MnScGaS4 [Pnma, no. 62] was studied in r2SCAN meta-GGA, where its phonon free energy at 50 K equals 39 meV/atom, its phonon free energy at 100 K equals 36 meV/atom, its phonon free energy at 200 K equals 21 meV/atom, its phonon free energy at 298 K equals -4 meV/atom, its phonon free energy at 600 K equals -123 meV/atom and its phonon free energy at 1000 K equals -340 meV/atom. Within r2SCAN+rVV10, monoclinic K2TeBr6 is found to have a phonon free energy at 50 K of 16 meV/atom, a phonon free energy at 100 K of 7 meV/atom, a phonon free energy at 200 K of -26 meV/atom, a phonon free energy at 298 K of -71 meV/atom, a phonon free energy at 600 K of -253 meV/atom and a phonon free energy at 1000 K of -554 meV/atom.